{"compound": "BaYCuSe3", "space_group": "Cmcm", "system": "La on Ba's site", "method": "HSE", "remark": "further charges may be stable", "(+1/0) donor level above the valence band [eV]": 1.74, "(+1/0) donor level below the conduction band [eV]": 0.04}
{"compound": "P2/c lutetium tantalate (11-1) on a Pnma copper antimony disulfide (001) substrate", "method": "r2SCAN+rVV10", "work of separation [J/m²]": 0.627, "smallest cross-interface atomic separation [Å]": 2.13, "interface dipole [eV]": -0.358}
{"compound": "KYPaS4", "space_group": "No. 74", "method": "r2SCAN+rVV10", "VB effective density of states at 300 K [cm^-3]": 5.7e+20, "ΔE to next VB (same spin) [eV]": 0.00, "E_VBM − E_VBM(opposite spin) [eV]": 2.14}
{"compound": "SnHgSe2", "space_group": "No. 122", "method": "GGA-PBEsol", "calculated density [g/cc]": 6.019, "average nearest-neighbor distance [Å]": 2.730, "length of lattice vector a [Å]": 6.491, "c-axis lattice parameter [Å]": 12.50, "mean distance between the tin site and the 4 closest atoms [Å]": 2.880}
{"compound": "Ru3As2P10", "space_group": "No. 1", "method": "GGA-PBEsol", "theoretical bandgap energy [eV]": 0.94}
{"compound": "Ba2P", "space_group": "No. 141", "method": "GGA-PBEsol", "resistivity–mean free path product in the basal plane [10⁻¹⁶ Ω m²]": 33.74, "out-of-plane (c-axis) ρλ product [10⁻¹⁶ Ω m²]": 51.08, "VRH Poisson's ratio": 0.252, "longitudinal wave velocity of the polycrystalline aggregate [km s⁻¹]": 2.961, "aggregate shear-wave velocity VS [km s⁻¹]": 1.706, "Debye characteristic temperature from elastic data [K]": 157.4}
{"compound": "HfS2", "space_group": "R-3m", "method": "r2SCAN + SOC", "remark": "The undoped crystal's own electrons and holes change the coefficient by 10 μV/K or more up to 10¹⁸ per cm³ at 900 K, and the second set's often at heavier doping and lower temperature too. Those values hang on the gap, and on giving electrons and holes the same relaxation time. r2SCAN usually makes a gap too narrow. HSE06 gives these bands a gap of 1.75 eV", "undoped Seebeck coefficient at 600 K [μV K⁻¹]": -329, "undoped Seebeck coefficient at 900 K [μV K⁻¹]": -222}
{"compound": "CeAg3Cl7", "space_group": "No. 8", "method": "r2SCAN+rVV10", "volume per atom [Å^3/atom]": 26.1}
{"compound": "Mo2O2IBr3", "space_group": "No. 1", "method": "rVV10", "remark": "doubtful: it relaxed to a cell whose proportions differ from the given one's by over 8%", "N(E) within ~0.2 eV of EF [states/eV per atom]": 0.465, "spin polarization P close to the Fermi level [%]": -2.97, "maximum atom-resolved spin moment [μ_B]": 0.690}
{"compound": "La6As2P3Se", "space_group": "C2/m", "method": "r²SCAN", "energy below which phonons contribute half of the electrical resistivity at 77 K [meV]": 16}
{"compound": "BaHOBr", "space_group": "No. 186", "method": "SG4", "minimum optical phonon frequency ω_min at the Γ point (imaginary modes negative) [1/cm]": 18.83, "average high-frequency dielectric constant": 3.077, "isotropically averaged refractive index n(λ → ∞)": 1.754, "extraordinary minus ordinary refractive index": 0.003}
{"compound": "ScCr4C4", "space_group": "No. 87", "system": "at 4 GPa", "method": "GGA-PBEsol", "volume per atom [Å^3/atom]": 9.8}
{"compound": "Y4MgRh", "space_group": "F-43m", "method": "r²SCAN", "distance between the nearest yttrium and rhodium atoms [Å]": 2.83, "Mg–Mg nearest-neighbor distance [Å]": 3.08, "distance between the nearest yttrium and magnesium atoms [Å]": 3.34}
{"compound": "Sr2ScMoO6", "space_group": "No. 14", "method": "r2SCAN+U", "ratio of bulk to shear moduli (K/G)": 1.99, "longitudinal sound velocity vL [km s⁻¹]": 7.12, "vt [km s⁻¹]": 3.90, "average speed of sound [km s⁻¹]": 4.35, "θ_Debye [K]": 552, "κ_min [W/(m K)]": 1.5}
{"compound": "Fe3Co4Ge2", "space_group": "P-3m1", "method": "HISS", "remark": "doubtful", "volume per atom [Å^3/atom]": 12.1}
{"compound": "double perovskite Nd2NiMnO6", "method": "r2SCAN+U", "bulk modulus B [GPa]": 176}
{"compound": "NiCoAsO6", "space_group": "No. 163", "method": "r2SCAN+U", "remark": "has imaginary modes; may be too low, without LO-TO splitting", "max. phonon frequency [1/cm]": 710}
{"compound": "Ru3Te8", "space_group": "No. 148", "system": "neutral Ru self-interstitial, 33-atom cell", "method": "GGA-PBEsol", "theoretical E_gap (HOMO-LUMO) [eV]": 0.000}
{"compound": "MnAuSe2", "space_group": "R-3m", "method": "r²SCAN", "density of states at the Fermi level with spin-orbit coupling [per eV per atom]": 0.28}
{"compound": "Au3TaTe4", "space_group": "No. 215", "system": "temperature: 600, bands: hse06, carriers: holes, doping: 19", "method": "phonons at Γ and the response to a field (r2SCAN+rVV10)", "ε_static as supplied to AMSET": 10.5, "effective polar phonon frequency in energy units [meV]": 9}
{"compound": "CaGa2O4", "space_group": "Ama2", "system": "electrons", "method": "HSE06 + SOC", "maximum S²σ/τ at 300 K [×10¹⁰ W/(m K² s)]": 2.6, "maximum S²σ/τ at 600 K [×10¹⁰ W/(m K² s)]": 7.1, "maximum S²σ/τ at 900 K [×10¹⁰ W/(m K² s)]": 13}
{"compound": "V4Sn2CN", "space_group": "No. 164", "method": "r²SCAN", "plasma frequency [eV]": 3.52, "root-mean-square Fermi velocity [×10⁵ m/s]": 3.58, "interconnect figure of merit ρλ [×10⁻¹⁶ Ω m²]": 15.8, "smallest intraband plasma frequency [eV]": 2.29, "maximum plasma energy ħω_p [eV]": 3.99, "resistivity scaling figure of merit ρλ for the best axis [×10⁻¹⁶ Ω m²]": 11.9}
{"compound": "KTl", "space_group": "No. 194", "system": "mobile holes (h⁺)", "method": "r2SCAN + SOC", "remark": "The undoped crystal's own electrons and holes change the coefficient by 10 μV/K or more up to 10²⁰ per cm³ at 300 K, up to 10²⁰ at 600 K and up to 10²⁰ at 900 K, and the second set's often at heavier doping and lower temperature too. Those values, of which some even have their sign reversed, hang on the overlap, and on giving electrons and holes the same relaxation time. r2SCAN can close a real gap", "highest power factor normalised by the relaxation time at 600 K with a Seebeck coefficient of magnitude no less than 100 microvolts per K [×10¹⁰ W/(m K² s)]": 25}
{"compound": "beta-TaON", "method": "r2SCAN+rVV10", "calculated density [g/cc]": 11.02, "formation energy with respect to competing phases [meV per atom]": -81, "atomization energy per atom [eV/atom]": 7.57}
{"compound": "La0.5Bi0.5AlO3/SrZr0.5Ge0.5O3 heterojunction, (001) orientation, at the in-plane lattice constant of LSAT", "method": "a dielectric-dependent hybrid + SOC", "remark": "this method failed a lab check: barrier for electrons", "band offset CBM(SrZr0.5Ge0.5O3) − CBM(La0.5Bi0.5AlO3) [eV]": 1.698}
{"compound": "BaCaAl4O8", "space_group": "No. 162", "system": "mobile holes (h⁺)", "method": "r2SCAN + SOC", "Seebeck coefficient α for a doping density of 1e+18/cm³ at 600 K [μV K⁻¹]": 811, "Seebeck coefficient α for a doping density of 1e+19/cm³ at 600 K [μV K⁻¹]": 612, "Seebeck coefficient α for a doping density of 1e+20/cm³ at 600 K [μV K⁻¹]": 414, "Seebeck coefficient α for a doping density of 1e+21/cm³ at 600 K [μV K⁻¹]": 221}
{"compound": "R-3m PdCoO2 (0001) on a C2/c niobium pentoxide (100) substrate", "method": "r2SCAN+rVV10", "remark": "this method failed a lab check: work of separation", "work of separation [J/m²]": 2.20}
{"compound": "K2Na2ZrS3Se", "space_group": "Cm", "method": "DD-r2SCANH", "theoretical bandgap energy [eV]": 5.39}
{"compound": "C8H12BGaIN4S2", "space_group": "No. 12", "method": "r2SCAN+rVV10", "E_hull [meV per atom]": 263, "atomization energy per atom [eV/atom]": 4.50, "calculated density [g/cc]": 2.15, "formation energy with SOC [eV/atom]": -0.156}
{"compound": "CeYb3S6", "space_group": "No. 11", "method": "r2SCAN+rVV10", "net magnetic moment μ [μ_B/atom]": 0.20}
{"compound": "LaAgO3", "space_group": "Pnma", "method": "r²SCAN", "theoretical bandgap energy [eV]": 0.60}
{"compound": "Ni3Pt4Ga2", "space_group": "No. 12", "method": "r²SCAN", "density of states at the Fermi level with spin-orbit coupling [per eV per atom]": 0.76}